IrKO8V2 [No. 12] | r2SCAN meta-GGA | transport spin polarisation: -100 %